A15 Ti₃Hg by r2SCAN meta-GGA => elastic constant (C11) 242 GPa, elastic constant (C12) 62.0 GPa, elastic constant (C44) 69.3 GPa
orthorhombic SrMg₅Ni₂ (No. 71) by r2SCAN meta-GGA => elastic constant (C44) 16.5 GPa, elastic constant (C55) 27.7 GPa, elastic constant (C66) 32.9 GPa
orthorhombic Cu₃VO₆ (No. 36) by r2SCAN meta-GGA => elastic constant (C11) 201 GPa, elastic constant (C12) 34.6 GPa, elastic constant (C13) 63.0 GPa, elastic constant (C22) 60.5 GPa, elastic constant (C23) 12.3 GPa, elastic constant (C33) 166 GPa
tetragonal La₅Ir₄Sn₁₀ (No. 127) by r2SCAN meta-GGA => elastic constant (C11) 159 GPa, elastic constant (C12) 60.0 GPa, elastic constant (C13) 62.4 GPa, elastic constant (C33) 156 GPa, elastic constant (C44) 33.6 GPa, elastic constant (C66) 45.7 GPa